DFT results

With PBEsol, we obtain for Pb₂AlNbO₆ in No. 225 a unit cell volume (Z = 4) of 478.5 Å³. Calculations on Ag₂CdSiTeSe₃ in No. 1 with r²SCAN+rVV10 yield a unit cell volume (Z = 1) of 210.4 Å³ and a volume per atom of 26.30 Å³.